Simulation summary

| Crystal | Space group | System | Theory | Remark | Result | experiment |
|---|---|---|---|---|---|---|
| D022 Pt3V | #139 | under uniaxial strain of -3% in the [001] direction | DFT (LDA) | - | density of states within about 0.2 eV of the Fermi level 0.981 states/eV per atom; mean Fermi velocity 2.811 10⁵ m/s; spin polarisation near the Fermi level 16.26 %; largest spin moment on one atom 0.278 μB | unstrained Pt3V (phase not stated): ordered moment = 1 μB (for V, 1.7 K, atomically ordered) |
| orthorhombic Mo2Sr3N6 | #44 | - | DFT-r2SCAN | - | hole Frohlich coupling 2.42; hole polaron binding 148 meV; hole polaron mass 3.8 m_e | - |
| tetragonal VTi | #129 | - | DFT-r2SCAN | - | log moment slope with log volume 2.92; hydrostatic bulk modulus 104 GPa | - |
| orthorhombic InSc6S4 | #63 | - | DFT-r2SCAN | - | interband ε2 (0.5 eV) 66; interband ε2 (0.75 eV) 41; interband ε2 (1 eV) 30; interband ε2 (1.25 eV) 23; interband ε2 (1.5 eV) 17; interband ε2 (2 eV) 11 | - |
| tetragonal ZnNi3La2P4 | #115 | - | DFT-r2SCAN | - | quadrupole coupling size (Zn) 1.26 MHz; highest NQR line (Zn) 0.379 MHz | - |
| monoclinic GaBaSbS4 | #11 | - | r2SCAN+rVV10 and r2SCAN | - | hole Frohlich coupling 3.62; hole polaron binding 87 meV; mean longitudinal polar phonon 22 meV | - |
| MnI2 | P-3m1 | - | r2SCAN0 | - | formation energy -1.08 eV/atom | formation enthalpy = -59 kcal/mol (298 K) |
| triclinic VMn2O4 | #1 | - | r2SCAN+U | - | magnetic moment 0.50 μB/atom | - |
| C22H26CdN4O6 | C2 | - | r2SCAN+rVV10 shifted to the HSE06 gap | - | refractive index at 589 nm (at 4° from a) 1.65; refractive index at 589 nm (along b) 1.73; refractive index at 589 nm (nearly perpendicular to the ab plane) 1.76 | - |
| orthorhombic Cd3HgSe2Te2 | #35 | - | DFT-r2SCAN | - | volume 32.1 Å³/atom | - |
| cubic Al3EuPb2O8 | #224 | - | DFT-r2SCAN | - | magnetisation 0.33 T | - |
| tetragonal Ba3SiS5 | #140 | - | DFT-HSE06 | - | computed smallest direct gap 3.197 eV; hole mass (harmonic mean over directions) 0.646 m_e | - |
| tetragonal Ga2ZnZr | #123 | - | DFT-r2SCAN | - | elastic constant (C11) 209 GPa; elastic constant (C12) 58.6 GPa; elastic constant (C13) 63.1 GPa; elastic constant (C33) 224 GPa; elastic constant (C44) 69.3 GPa; elastic constant (C66) 79.5 GPa | - |
| orthorhombic TiLaO3 | - | - | r2SCAN+U | - | electron density of states mass 1.8 m_e; effective density of conduction states at 300 K 6.1e+19 per cm³; distance to the next conduction band of its spin 0.28 eV; hole mass 7.3 m_e; hole density of states mass 9.7 m_e; effective density of valence states at 300 K 7.6e+20 per cm³ | - |
| tetragonal BiSr2H2 | #139 | - | DFT-PBEsol | - | bulk modulus 37 GPa | - |
| WTaBN glass (atomic ratio W:Ta:B:N = 53:5:37:5) | - | - | DFT-r2SCAN | a learned potential made the glass | Kubo-Greenwood resistivity at 300 K 176 μΩ cm | - |
| triclinic Cr2CuBaO8 | #2 | - | r2SCAN+U | - | volume 13.3 Å³/atom | - |
| Sr4Bi11 | P-1 | - | r2SCAN+rVV10 | - | plasma frequency 2.78 eV; rms Fermi velocity 4.65 ×10⁵ m/s; resistivity times mean free path 32.9 ×10⁻¹⁶ Ω m²; lowest plasma frequency 2.07 eV; highest plasma frequency 3.29 eV; resistivity times mean free path along best axis 25.3 ×10⁻¹⁶ Ω m² | - |
| HgZnTe2 | P-4m2 | Te on Zn's site | r2SCAN+rVV10 with HSE06 band edges | further charges may be stable | emission width at 300 K (electron capture at charge +1) 0.33 eV | - |
| La4RhIrSe2 | P2/m | - | r2SCAN+rVV10 | - | elastic constant (C11) 119 GPa; elastic constant (C12) 48.1 GPa; elastic constant (C13) 55.1 GPa; elastic constant (C22) 118 GPa; elastic constant (C23) 55.1 GPa; elastic constant (C33) 121 GPa | - |
| cubic MgCoMn2 | #216 | - | DFT (LDA) | doubtful | density of states within about 0.2 eV of the Fermi level 1.173 states/eV per atom; mean Fermi velocity 1.442 10⁵ m/s; spin polarisation near the Fermi level 80.56 %; largest spin moment on one atom 2.436 μB | - |
| V4Mo2Ge3C3 | C2/c | - | DFT-r2SCAN | - | electrons per atom (filled shells, Ge 4p) 2.8; band centre from the Fermi level (filled shells, Ge 4p) -3.85 eV; electrons per atom (filled shells, C 2p) 3.2; band centre from the Fermi level (filled shells, C 2p) -5.01 eV | - |
| monoclinic ordered Hf0.5Ti0.5O2 | #13 | point defect Nb_Hf | r2SCAN with HSE06 band edges | further charges may be stable | emission width at 300 K (hole capture at charge 0) 0.60 eV | - |
| tetragonal LaPS4 | #142 | point defect N_S, on the 32g position, fractional coordinates 0.07, 0.0, 0.84 | r2SCAN+rVV10 with HSE06 band edges | - | transition level above valence band (0/-1) 0.90 eV; transition level below conduction band (0/-1) 2.63 eV | - |
| hexagonal PtYP | #187 | - | DFT-r2SCAN | - | thermal pressure at 300 K (a) 4.1 MPa/K; thermal pressure at 300 K (b) 4.1 MPa/K; thermal pressure at 300 K (c) 3.2 MPa/K | - |
| tetragonal AgRbH3 | #139 | using the KAgH3 cell parameters | DFT-HSE06 | - | lowest optical phonon at the zone centre (negative if imaginary) 66.89 cm⁻¹ | - |
| hexagonal CuMg2Ba2P3 | #194 | - | DFT-HSE06 | - | computed least direct gap 1.61 eV; computed band gap with spin-orbit coupling 1.03 eV | - |
| crystalline Hf on amorphous HfSiO4 with 7 O/nm² between them | - | - | r2SCAN with HSE06 band edges | a learned potential made the glass; doubtful | hole barrier 4.825 eV | - |
| orthorhombic Cu3PtRh2 | #38 | applied [100]–[010] shear of +4.5% | DFT-HSE06 | - | computed band gap 0.00 eV | - |
| rhombohedral YOF | #166 | point defect N_O | DD-RSH-CAM | - | emission width at 300 K (electron capture at charge 0) 0.71 eV | - |
| β-Ga2O3 | - | H_i–Be_Ga center | PBE0 | - | transition level above valence band (+1/0) 0.94 eV | - |
| monoclinic PdGeO4 | #12 | point defect Cr_Pd | r2SCAN+rVV10 with HSE06 band edges | - | unpaired electrons (charge +1) 1; unpaired electrons (charge 0) 2; unpaired electrons (charge -1) 3 | - |